First-principles data

According to r2SCAN meta-GGA, Sc$_{2}$RuZn$_{2}$(110) surface in I4/mmm (thickness t = 6.8 Å) (remark: doubtful) has an average DOS within approximately ±0.2 eV of the Fermi level of 0.552 states/eV per atom.

At the BEEF-vdW level, W2TiC2Si in Cm shows an average DOS within approximately ±0.2 eV of the Fermi level of 0.323 states/eV per atom.